{"compound": "TlNpWO6", "space_group": "C2/m", "method": "r²SCAN", "effective electron mass in the a direction [m0]": 0.46, "m_e* along b [m0]": 0.58, "effective mass of electrons along the ab-plane normal [m0]": 37}
{"compound": "tetragonal Ba2CaCr2O6", "space_group": "I4/mmm, No. 139", "system": "evaluated at temperature T = 600 K", "method": "r2SCAN+U", "κ_L [W/(m·K)]": 3.1, "k_L (no isotope scattering) [W/(m·K)]": 3.1, "phonon thermal conductivity for a grain size of 100 nm [W/(m·K)]": 2.6, "lattice thermal diffusivity α_L [mm²/s]": 1.1, "C_V [MJ/(m³ K)]": 2.78, "heat-capacity-weighted phonon–phonon linewidth in per cent of frequency": 4.2}
{"compound": "orthorhombic GeNiSi", "space_group": "Pnma, No. 62", "method": "PET-OMat-S (machine-learned potential)", "bulk modulus B [GPa]": 119}
{"compound": "tetragonal ZnP2(001)/rhombohedral Fe2O3(10-11) interface", "method": "r2SCAN+rVV10", "work of separation W_sep [J/m2]": 0.94, "shortest nearest-neighbour distance across the interface [Å]": 2.00, "interface dipole potential [eV]": -0.46}
{"compound": "cubic ZrCoRhGa", "space_group": "F-43m, No. 216", "method": "r²SCAN", "largest on-site spin moment (sphere-integrated) [Bohr magnetons]": 1.46}
{"compound": "trigonal Ni2ZnGa2", "space_group": "P-3m1, No. 164", "method": "r²SCAN", "colour parameter L*": 71, "CIELAB a*": 3, "b*": -5, "CIELAB chroma C*": 6}
{"compound": "triclinic CaFeSi2O6", "space_group": "P-1, No. 2", "method": "HSE", "calculated E_gap [eV]": 3.6}
{"compound": "MgHgCd2Se4", "space_group": "I-42m", "system": "Cd on Hg's site, in the growth that favours it most", "method": "r2SCAN+rVV10 with HSE06 band edges", "formation energy at the VBM for charge state +2 [eV]": 0.81, "formation energy at the VBM for charge state 0 [eV]": -0.08}
{"compound": "88.3SiO2·6.4Al2O3·5.3TiO2 glass", "method": "HSE", "remark": "a learned potential made the glass", "calculated E_g including tail states [eV]": 5.174}
{"compound": "tetragonal Ba3In2O5Te", "space_group": "P4/mmm, No. 123", "method": "r²SCAN", "energy above hull (E_hull) [meV per atom]": 0.0, "E_coh [eV/atom]": 4.78, "crystallographic density D_x [g/cm³]": 6.48, "energy of formation including the spin-orbit interaction [eV/atom]": -2.291}
{"compound": "(11-20)-oriented rhombohedral NaNbTe2 surface", "space_group": "R3m, No. 160", "method": "r2SCAN+rVV10", "γ_surf [J/m2]": 0.7}
{"compound": "orthorhombic Lu3Pd2Ga9", "space_group": "Immm, No. 71", "method": "r²SCAN", "ΔE_f [eV/atom]": -0.6}
{"compound": "hexagonal MoTe2(0001)/ε-ZnO2H2(010) interface", "method": "r2SCAN+rVV10", "work of separation W_sep [J/m2]": 0.380, "shortest nearest-neighbour distance across the interface [Å]": 2.85, "interface dipole potential [eV]": -0.647}
{"compound": "ZrNi2Ge3", "space_group": "I4/mmm", "system": "Sn substituting for Ge (7-fold site), 1 in 12", "method": "r²SCAN", "unit-cell parameter a [Å]": 3.955, "c lattice constant [Å]": 23.99, "mean dopant-site bond length (CN = 7) [Å]": 2.670, "relative change in volume per atom [%]": 2.270}
{"compound": "K2S3O6", "space_group": "Pnma", "method": "r²SCAN", "m*_h,b [m0]": 2.2, "m_h* (∥ c) [m0]": 27}
{"compound": "tetragonal SrTe2", "space_group": "I4/mcm, No. 140", "method": "r2SCAN+rVV10", "ω_max [1/cm]": 183, "average phonon frequency [1/cm]": 96, "Θ_D from the first moment of the phonon DOS [K]": 184, "widest gap in the phonon density of states [1/cm]": 23, "E_ZPE [meV per atom]": 17.9, "specific heat at constant volume at 298 K [kJ/(kg K)]": 0.214}
{"compound": "Ti4BBi2", "space_group": "I4/mcm", "method": "r²SCAN", "density of states at the Fermi energy [per eV per atom]": 0.61}
{"compound": "VFeCoNi", "space_group": "Pmmm", "method": "r²SCAN", "remark": "metallic, and in good metals electrons carry most of the heat", "B/G ratio": 1.65, "longitudinal wave speed c_L [km s⁻¹]": 6.35, "transverse sound velocity [km s⁻¹]": 3.67, "Debye velocity [km s⁻¹]": 4.08, "Debye temperature θ_D [K]": 541, "minimum phonon thermal conductivity [W/(m·K)]": 1.5}
{"compound": "(110)-oriented orthorhombic Sr2CuF6 surface", "space_group": "Cmce, No. 64", "system": "top layer a half-occupied layer of F, then Sr", "method": "r²SCAN", "Δz of surface F (positive away from the slab center) [Å]": -0.15}
{"compound": "monoclinic Hf7As4", "space_group": "C2/m, No. 12", "method": "r²SCAN", "NN Hf–As separation [Å]": 2.63}
{"compound": "orthorhombic YSc2In", "space_group": "Immm, No. 71", "method": "r²SCAN", "NN Sc–In separation [Å]": 3.06, "NN Y–In separation [Å]": 3.17}
{"compound": "tetragonal CsNa2AgO2", "space_group": "I4/mmm, No. 139", "method": "DFT-LDA", "conduction-band effective mass [m0]": 0.56}
{"compound": "SrTiO3", "space_group": "R3m", "experimental value": "SrTiO3 (cubic, Pm-3m): formation enthalpy = -1670.7 kJ/mol (298 K)", "method": "r²SCAN", "ΔE_f [eV/atom]": -3.5}
{"compound": "tetragonal SrMg2V2O8", "space_group": "I41cd, No. 110", "method": "r²SCAN", "P_s [μC/cm2]": 7.9, "switching energy barrier ΔE (upper limit) [meV per atom]": 1.0, "upper bound to the double-well depth of the polar distortion [meV per atom]": 1.0, "upper limit on the intrinsic ferroelectric switching field E_sw [MV/cm]": 2.7, "total-energy difference E(nonpolar reference) − E(polar) [meV per atom]": 1.0}
{"compound": "orthorhombic HgZnTe2", "space_group": "C222, No. 21", "system": "neutral antisite Te on the Zn sublattice (site 2 of 2), 24 atoms per supercell, pure elements as reference", "method": "r²SCAN", "defect formation enthalpy ΔH_f [eV]": 2.6}
{"compound": "HfTa4Mo", "space_group": "C2/m", "method": "r²SCAN", "ε_2^inter(3 eV)": 17, "ε_2^inter(5 eV)": 16}
{"compound": "tetragonal Fe2RuZnN", "space_group": "P4/mmm, No. 123", "method": "r²SCAN", "NN Fe–N separation [Å]": 1.90, "NN Ru–N separation [Å]": 2.01, "NN Ru–Zn separation [Å]": 2.68}
{"compound": "InxSb1−xP (x = 0.636)", "space_group": "F-43m, No. 216", "system": "random mixed crystal", "method": "r2SCAN+rVV10", "remark": "The cell didn't keep the structure that is given, since its atoms moved up to 1.6 Å from their sites, so its values are those of a distorted form", "average length of the indium–phosphorus bonds in this structure [Å]": 2.57, "average length of the antimony–phosphorus bonds in this structure [Å]": 2.70}
{"compound": "trigonal Ni2Au", "space_group": "P-3m1, No. 164", "method": "WC", "remark": "doubtful: it includes the strain energy of another functional's geometry", "ΔE_f [eV/atom]": 0.2}
{"compound": "tetragonal ScCo4Ga8", "space_group": "I4/mmm, No. 139", "method": "r²SCAN", "G [GPa]": 71.1, "elastic modulus [GPa]": 179, "lateral contraction ratio ν": 0.26, "crystallographic density D_x [g/cm³]": 7.81, "modulus of hydrostatic compression [GPa]": 125, "universal anisotropy factor A_U": 0.04}
{"compound": "fluorite-type PtSn2", "space_group": "Fm-3m, No. 225", "method": "r²SCAN", "ΔE_f [eV/atom]": -0.4}
{"compound": "trigonal Ti5NbCN5", "space_group": "P3m1, No. 156", "method": "GGA-PBEsol", "density of states within about 0.4 eV of the Fermi energy [states/eV per atom]": 0.370}